First-principles data

(20-1)-oriented V2Se3 surface (C2/m), top layer Se, then Se and Se / r²SCAN+rVV10 / γ_surf 0.2 J m-2
(10-1)-oriented Sc4PtSi4 surface (C2/m) / DFT-r2SCAN / γ_surf 1.5 J m-2
(100)-oriented Bi3Se4Br surface (C2/m) / r²SCAN+rVV10 / γ_surf 0.3 J m-2
Li2RuO3 (C2/m), (001) surface / DFT-r2SCAN / γ_surf 1.1 J m-2
(001)-oriented SrPt2Zn4 surface (P42/mnm), 10.3 Å thick / optB88-vdW (remark: doubtful: it includes the strain energy of another functional's geometry) / γ_surf 1.4 J m-2
MnFeB3 (Cmcm), (101) surface / DFT-r2SCAN / γ_surf 2.0 J m-2
(310)-oriented spinel Y2MgTe4 surface / DFT-r2SCAN / γ_surf 0.5 J m-2
(311)-oriented magnesium scandium sulfide surface (Fd-3m) / DFT-r2SCAN / γ_surf 0.8 J m-2
(011)-oriented CuHg2Te3 surface (Imm2) / DFT-r2SCAN / γ_surf 0.2 J m-2
(0001)-oriented NaIrO2 surface (R-3m) / DFT-r2SCAN (remark: may be polar) / γ_surf 1.6 J m-2
(001)-oriented Cd3Al2Sn3As8 surface (P-42m) / r²SCAN+rVV10 / γ_surf 0.7 J m-2
(001)-oriented Cu6Be6Zn surface (I4/mmm) / DFT-r2SCAN / γ_surf 1.6 J m-2
(100)-oriented YNiZnSi2 surface (I-4m2), 5.9 Å thick / DFT-PBEsol / γ_surf 1.8 J m-2
(11-23)-oriented ordered In1.5Al0.5O3 surface (R-3) / DFT-r2SCAN / γ_surf 1.4 J m-2
(017)-oriented VNiB3 surface (Pmma), NM calculation / DFT-r2SCAN / γ_surf 2.1 J m-2
Rh2Pd7 (P-31m), (10-10) surface, 4.1 Å film / DFT-HSE06 (remark: doubtful: it includes the strain energy of another functional's geometry) / γ_surf 1.7 J m-2